Within r²SCAN, Co2SiP in P21/c is found to have an electrons per atom (filled shells, Co 3d) of 8.0, a band centre from the Fermi level (filled shells, Co 3d) of -2.37 eV, an electrons per atom (filled shells, Si 3p) of 2.8, a band centre from the Fermi level (filled shells, Si 3p) of -4.46 eV, an electrons per atom (filled shells, P 3p) of 3.5 and a band centre from the Fermi level (filled shells, P 3p) of -5.38 eV.
K6Au2HgO in C2/m, No. 12 was studied in r²SCAN, where its electrons per atom (filled shells, O 2p) equals 5.4 and its band centre from the Fermi level (filled shells, O 2p) equals -1.78 eV.
Within r²SCAN, La5B2N6 in C2/m, No. 12 is found to have an electrons per atom (filled shells, N 2p) of 4.0 and a band centre from the Fermi level (filled shells, N 2p) of -3.01 eV.
RbCu2AuS2 in C2/m, No. 12 was studied in r2SCAN+rVV10, where its electrons per atom (filled shells, Rb 4p) equals 6.0, its band centre from the valence band top (filled shells, Rb 4p) equals -11.15 eV, its electrons per atom (filled shells, Cu 3d) equals 9.7, its band centre from the valence band top (filled shells, Cu 3d) equals -2.33 eV, its electrons per atom (filled shells, Au 5d) equals 9.6 and its band centre from the valence band top (filled shells, Au 5d) equals -4.14 eV.